DFT results

| formula | functional | remark | dielectric film density [g cm⁻³] | gate dielectric optical permittivity ε_opt |
|---|---|---|---|---|
| Tb0.7La0.3O1.5/GaN interface | r2SCAN | a learned potential made the glass | 7.216 | 3.951 |
| amorphous Mg0.7P0.3O1.45 on GaN | r2SCAN | a learned potential made the glass | 2.707 | 2.442 |
| DyTaO4/4H-SiC interface | r2SCAN | a learned potential made the glass | 7.96 | 3.93 |
| HfSiO4/GaN interface | r2SCAN | a learned potential made the glass | 5.170 | 2.932 |